Calculations on TaNbCN [P-6] with GGA-PBE yield a unit cell volume of 142.8 Å³, a number of formula units Z of 3 and a volume per atom of 11.90 Å³.
Calculations on ordered ZrSe1.5S1.5 [Pm] with r²SCAN yield a unit cell volume of 187.3 Å³, a number of atoms in the cell of 8 and a volume per atom of 23.41 Å³.